DFT results

| Formula | Space group | Theory | Result | observed |
|---|---|---|---|---|
| CsScPb | P4/nmm | DFT (r2SCAN) | density 5.29 g/cm³; energy above competing phases 15 meV/atom; cohesive energy 2.92 eV/atom | - |
| TiAlN2 | P4/mmm | DFT (LDA) | density of states within about 0.2 eV of the Fermi level 0.251 states/eV per atom; mean Fermi velocity 6.740 10⁵ m/s; shear modulus (Hill average) 204.7 GPa; Young's modulus (Hill average) 497.3 GPa; elastic constant C11 602.5 GPa; elastic constant C12 134.8 GPa | Ti0.5Al0.5N (alloy): Young's modulus = 450 GPa (film, approximate, sputtered coating, residual stress -1.5 GPa) |